Formula; Space group; Functional; Result
RbNaTiO₃; C2/c, No. 15; DFT-r2SCAN; "n(Rb 4p) per atom summed over filled states 6.0; occupied Rb 4p band centre relative to the VBM -9.31 eV; n(Ti 3d) per atom summed over filled states 2.1; occupied Ti 3d band centre relative to the VBM -2.26 eV; n(O 2p) per atom summed over filled states 5.0; occupied O 2p band centre relative to the VBM -1.49 eV"
C2H3CuN4; P21/c; r2SCAN+rVV10; "n(H 1s) per atom summed over filled states 0.5; occupied H 1s band centre relative to the VBM -8.41 eV"
Mg₃Rh₂Sn₂; R3̄m, No. 166; DFT-r2SCAN; "n(Rh 4d) per atom summed over filled states 8.7; occupied Rh 4d band center relative to the Fermi level -2.41 eV; n(Sn 5s) per atom summed over filled states 1.5; occupied Sn 5s band center relative to the Fermi level -8.03 eV; n(Sn 5p) per atom summed over filled states 3.3; occupied Sn 5p band center relative to the Fermi level -3.27 eV"
CdRh₂S₄; Fd3̄m, No. 227; DFT-r2SCAN; "n(Cd 4d) per atom summed over filled states 10; occupied Cd 4d band centre relative to the VBM -8.38 eV; n(Rh 4d) per atom summed over filled states 7.8; occupied Rh 4d band centre relative to the VBM -2.40 eV; n(S 3p) per atom summed over filled states 4.6; occupied S 3p band centre relative to the VBM -3.41 eV"
RhAl₅; Pmma, No. 51; DFT-r2SCAN; "n(Rh 4d) per atom summed over filled states 8.6; occupied Rh 4d band center relative to the Fermi level -3.69 eV; n(Al 3p) per atom summed over filled states 2.0; occupied Al 3p band center relative to the Fermi level -4.09 eV"
Ti₂BiS; R3̄m, No. 166; DFT-r2SCAN; "n(S 3p) per atom summed over filled states 4.5; occupied S 3p band center relative to the Fermi level -6.28 eV"
BaAu₂GeTe₂Se₂; C2, No. 5; r2SCAN+rVV10; "n(Ge 4p) per atom summed over filled states 2.3; n(Te 5s) per atom summed over filled states 1.8; occupied Te 5s band centre relative to the VBM -11.43 eV; n(Te 5p) per atom summed over filled states 4.5; occupied Te 5p band centre relative to the VBM -2.90 eV; n(Se 4p) per atom summed over filled states 4.7"
Sc₃RuAl₃Si₂; P6̄2m, No. 189; DFT-r2SCAN; "n(Sc 3d) per atom summed over filled states 1.9; occupied Sc 3d band center relative to the Fermi level -2.12 eV; n(Ru 4d) per atom summed over filled states 7.6; occupied Ru 4d band center relative to the Fermi level -2.14 eV; n(Al 3p) per atom summed over filled states 2.3; occupied Al 3p band center relative to the Fermi level -3.55 eV"
Ba5Mg4Ag; P4/mmm; DFT-r2SCAN; "n(Ba 5p) per atom summed over filled states 6.0; occupied Ba 5p band center relative to the Fermi level -14.26 eV; n(Ag 4d) per atom summed over filled states 9.9; occupied Ag 4d band center relative to the Fermi level -4.66 eV"
La₄MgRu; F4̄3m, No. 216; DFT-r2SCAN; "n(La 5d) per atom summed over filled states 2.3; occupied La 5d band center relative to the Fermi level -1.33 eV; n(La 4f) per atom summed over filled states 0.1; occupied La 4f band center relative to the Fermi level -1.23 eV; n(Ru 4d) per atom summed over filled states 7.4; occupied Ru 4d band center relative to the Fermi level -2.03 eV"
Sr₂Pt₄AgGa₃; P4̄m2, No. 115; DFT-r2SCAN; "n(Pt 5d) per atom summed over filled states 9.1; occupied Pt 5d band center relative to the Fermi level -3.39 eV; n(Ag 4d) per atom summed over filled states 9.8; occupied Ag 4d band center relative to the Fermi level -4.91 eV; n(Ga 4s) per atom summed over filled states 1.4; occupied Ga 4s band center relative to the Fermi level -6.71 eV"
Y3Pd3Ga; C2/m; DFT-r2SCAN; "n(Y 4d) per atom summed over filled states 1.9; occupied Y 4d band center relative to the Fermi level -2.20 eV; n(Pd 4d) per atom summed over filled states 9.3; occupied Pd 4d band center relative to the Fermi level -3.43 eV; n(Ga 4s) per atom summed over filled states 1.2; occupied Ga 4s band center relative to the Fermi level -6.74 eV"
La₅Al₂Sn₅; C2/m, No. 12; DFT-r2SCAN; "n(Sn 5s) per atom summed over filled states 1.3; occupied Sn 5s band center relative to the Fermi level -7.36 eV; n(Sn 5p) per atom summed over filled states 2.8; occupied Sn 5p band center relative to the Fermi level -2.11 eV"
Y₁₁Co₄Ga₉; Cmmm, No. 65; DFT-r2SCAN; "n(Ga 4p) per atom summed over filled states 2.3; occupied Ga 4p band center relative to the Fermi level -2.07 eV"
LaPt2Au10; Fmmm; DFT-r2SCAN; "n(Au 5d) per atom summed over filled states 9.7; occupied Au 5d band center relative to the Fermi level -4.32 eV"
NiMo₆Se₈; P1, No. 1; DFT-r2SCAN; "n(Ni 3d) per atom summed over filled states 8.8; occupied Ni 3d band center relative to the Fermi level -1.81 eV; n(Mo 4d) per atom summed over filled states 5.2; occupied Mo 4d band center relative to the Fermi level -2.59 eV; n(Se 4p) per atom summed over filled states 4.4; occupied Se 4p band center relative to the Fermi level -3.52 eV"